First-principles data

r2SCAN meta-GGA gives Ba2Mg4AgIn3 (P-4m2) an energy above the ground-state hull of 62 meV/atom, a cohesive energy of 2.42 eV per atom, an electronic density of states at the Fermi level N(E_F) of 0.47 per eV per atom, a bare Sommerfeld coefficient of 11.2 mJ/(mol K²) and a crystallographic density D_x of 4.68 g cm⁻³. r²SCAN, harmonic predicts that MgHg3Te4 (P-43m) has a high-to-low edge ratio of the lowest-lying vibrational band gap at the r2SCAN level (1 if no gap opens) of 1.08, a zero-point vibrational energy (ZPVE) from the r2SCAN meta-GGA of 18.6 meV/atom and a r2SCAN vibrational entropy at 298 K of 403.2 J/(mol K).